First-principles data

## Ba$_3$TaAs$_3$O (Pnma)
r2SCAN+rVV10 results
magnetic moment per atom: 0.00 Bohr magnetons per atom

## Cs2PaF6 (P-3m1)
r2SCAN+rVV10 results
formation enthalpy: -3.72 eV per atom

## SrV$_3$(BO$_3$)$_4$ (P1)
r2SCAN+U results
conduction-band effective mass: 22.00 m0

## Cs$_2$LiFeBr$_6$ (Fm$\bar{3}$m)
r2SCAN+U+rVV10 results
energy above hull (E$_{hull}$): 12 meV atom⁻¹
density: 4.48 g/cm3

## AgMn(SeO$_4$)$_2$ (P$\bar{1}$)
r²SCAN results
second-order elastic constant C$_{44}$: 22.7 GPa
second-order elastic constant C$_{55}$: 24.0 GPa
second-order elastic constant C$_{66}$: 24.9 GPa
second-order elastic constant C$_{14}$: 6.8 GPa
second-order elastic constant C$_{15}$: 4.4 GPa
second-order elastic constant C$_{16}$: 7.1 GPa

## Au$_2$InAlS$_2$Se$_2$ (C2)
r2SCANh results
computed bandgap energy: 2.44 eV

## Mo(PO$_4$)$_2$ (P$\bar{3}$m1)
r2SCAN+rVV10 results
electron mass m* in the basal (ab) plane: 0.53 m0
effective mass of electrons along the crystallographic c axis: 4.8 m0

## YMg$_2$Zn (F$\bar{4}$3m)
r²SCAN results
reflectance dip wavelength: 580 nm
reflectivity at the dip wavelength: 51 %

## Ga$_5$AlN$_6$ (Cmmm), ε$_{biax}$ = +2% in the (001) plane
PBEsol results
remark: doubtful
static ε$_r$: 84.0

## C$_4$H$_4$O$_2$N$_2$ (P$\bar{1}$), neutral nitrogen vacancy defect (VN), 2i site at (0.26, 0.95, 0.67), N-rich conditions
r2SCAN+rVV10 results
defect formation energy without geometry optimisation: 3.89 eV
net magnetic moment change Δμ: 1 μB

## CaNiIrP$_2$ (I$\bar{4}$m2)
r²SCAN results
Ca-site V$_{zz}$: -0.94 ×10²¹ V/m²
EFG asymmetry parameter η at the Ca site: 0.00
magnitude of e²qQ/h at the Ca site: 0.928 MHz
highest pure quadrupole resonance frequency of calcium: 0.199 MHz
Ni-site V$_{zz}$: 3.20 ×10²¹ V/m²
EFG asymmetry parameter η at the Ni site: 0.00

## InGaZnO$_4$ (P2/m), aluminum-nitrogen pair (AlGa–NO), ordered alloy
r²SCAN results
lowest total energy found for defects 3.79 Å apart minus that of the nearest pair in the -1 charge state: -0.10 eV
lowest total energy found for defects 3.92 Å apart minus that of the nearest pair in the -1 charge state: -0.11 eV
lowest total energy found for defects 3.94 Å apart minus that of the nearest pair in the -1 charge state: -0.14 eV

## Sr$_8$PtN$_4$ (R$\bar{3}$m)
HSE06 results
computed bandgap energy: 0.00 eV

## LaMg6Sn2 (P4/mmm)
r²SCAN results
modulus of rigidity: 24.6 GPa
Young's modulus E: 63.0 GPa
lateral contraction ratio ν: 0.28
density: 3.87 g/cm3
hydrostatic bulk modulus: 47.7 GPa
universal anisotropic index: 0.14

## Y$_2$GaAl$_4$Si (Amm2), ε$_{biax}$ = -1.5% in the (001) plane
r2SCAN+SOC results
computed bandgap energy: 0.00 eV

## Sr$_2$Au$_2$Al$_3$ (C2/m)
r²SCAN results
perceptual lightness L*: 78
CIE a*: 4
b* (CIELAB color): 1
chroma C*: 4

## As16S17 (P1)
r²SCAN results
modulus of rigidity: 3 GPa
Young's modulus E: 8 GPa

## SrMgPt$_2$Al$_2$ (P$\bar{3}$m1)
r²SCAN results
modulus of rigidity: 36.2 GPa
Young's modulus E: 94.2 GPa
lateral contraction ratio ν: 0.30
density: 7.54 g/cm3
hydrostatic bulk modulus: 75.4 GPa
universal anisotropic index: 0.66

## Y8P3SeS4 (R-3m)
r²SCAN results
modulus of rigidity: 59.5 GPa
Young's modulus E: 147 GPa
lateral contraction ratio ν: 0.23
density: 4.73 g/cm3
hydrostatic bulk modulus: 91.2 GPa
universal anisotropic index: 0.77

## TiZn6 (R-3m)
r²SCAN results
V/N: 15.1 Å3/atom

## Na$_4$Pt$_7$Ga$_6$ (Im$\bar{3}$m)
r²SCAN results
computed bandgap energy: 0.00 eV

## Zn3N2 (Ia-3), Cd substituting for Zn, 1 in 24
MACE-MPA-0 (machine-learned potential) results
substitutional energy: 0.98 eV

## P3221 SiO2(01-11) on Fm-3m NaBr(110)
r2SCAN+rVV10 results
minimum atom–atom distance between film and substrate: 2.12 Å

## UGa (Cmmm), initial space group Cmcm
LDA results
remark: doubtful
magnetic moment per atom: 0.22 Bohr magnetons per atom

## Cu$_4$Mn$_3$FeIn$_8$O$_{20}$ (P$\bar{6}$m2)
r2SCAN+U results
density: 6.24 g/cm3
E$_{compound}$ − E$_{competing}$ phases: 20 meV atom⁻¹

## PdCrO$_2$ delafossite
r2SCAN+U results
Cr-site V$_{zz}$: 1.62 ×10²¹ V/m²
EFG asymmetry parameter η at the Cr site: 0.19
magnitude of e²qQ/h at the Cr site: 5.89 MHz
highest pure quadrupole resonance frequency of chromium: 2.96 MHz
O-site V$_{zz}$: 5.02 ×10²¹ V/m²
EFG asymmetry parameter η at the O site: 0.03

## Bi$_3$AsO$_7$ (C222$_1$)
r²SCAN results
nearest-neighbour As–O distance: 1.80 Å
nearest-neighbour Bi–O distance: 2.27 Å

## CdGa$_4$As$_4$S (Cm)
r2SCANh results
V/N: 23.1 Å3/atom

## Sc$_4$BBrCl$_4$ (C2/m), (010) facet, 3.6-Å-thick slab
r²SCAN results
surface electron affinity (EA): 2.63 eV

## Cs$_2$MgBr$_3$Cl (Immm)
HSE06 results
computed bandgap energy: 5.34 eV

## CsGdHgS$_3$ (Cmcm)
r2SCAN+rVV10 shifted to the HSE06 gap results
long-wavelength refractive index: 2.29
optical dielectric constant: 5.24
refractive index at 589 nm: 2.42
optical anisotropy Δn in the long-wavelength limit: 0.185
optical anisotropy Δn (589 nm): 0.228
Abbe value: 13

## Pm$\bar{3}$m LaPb$_3$(100)/Fm$\bar{3}$m MgO(100) junction
r2SCAN+rVV10 results
remark: this method failed a lab check: work of separation
interfacial work of separation: 0.549 J/m2